DFT results

Mn2IrAl [I-4m2] by DFT-r2SCAN -> modulus of the electron spin polarization P(E<sub>F</sub>) 63 %, lowest energy among non-FM spin configurations, referenced to FM -126 meV per magnetic atom